DFT results

SiCl4 (I-43m)
functional: DFT-LDA
E_onset (α = 10 μm⁻¹): 6.532 eV
reflectivity at 589 nm: 5.781 %
real part of the complex refractive index at 589 nm: 1.633
extinction coefficient at 589 nm: 0.000
real part of the complex refractive index at 193 nm: 2.188
extinction coefficient at 193 nm: 0.128

graphite (C) (No. 194)
functional: revPBE
remark: it relaxed far from the starting structure
lattice constant a: 2.475 Å
c: 11.107 Å
experimental value: a = 2.461, c = 6.697 Å (graphite)

Ba2EuReO6 (No. 225)
functional: r2SCAN meta-GGA
normalized volume derivative of the magnetic moment, (V/M)(dM/dV): 0.03

ScB3O6 (No. 5), holes
functional: r2SCAN + spin-orbit coupling
peak relaxation-time-normalized power factor at 300 K: 6.4 ×10¹⁰ W/(m K² s)
peak relaxation-time-normalized power factor at 600 K: 13 ×10¹⁰ W/(m K² s)
peak relaxation-time-normalized power factor at 900 K: 15 ×10¹⁰ W/(m K² s)

GaTe (No. 42)
functional: rev-vdW-DF2
formation energy from the elements: -0.3 eV/atom
experimental value: GaTe (C2/m): formation enthalpy -78.8 kJ/mol (298 K, calorimetry)

ZnCN2 (No. 122), nitrogen antisite on the zinc site (N_Zn)
functional: DD-RSH-CAM
zero-phonon line for electron capture in charge state 0: 4.18 eV
relaxation energy for electron capture in charge state 0: 0.71 eV
⟨ħω⟩ (e⁻ capture, initial q = 0): 56 meV
classical NMP barrier (e⁻ capture, initial charge state 0): 4.20 eV
emission peak energy for radiative electron capture in charge state 0: 3.46 eV
emission bandwidth at 300 K for electron capture by a center of charge 0: 0.53 eV

HfFeBC (No. 129)
functional: r2SCAN meta-GGA
normalized volume derivative of the magnetic moment, (V/M)(dM/dV): 1.52
bulk modulus (K): 228 GPa

ML Bi2Te3 supported on W(111)
functional: r2SCAN+rVV10
remark: the sheet didn't stay whole
work of separation without relaxation: 2.67 J/m^2
interfacial spacing: 1.28 Å
work function Φ of the contact: 4.24 eV
sheet-induced vacuum level shift: 0.239 eV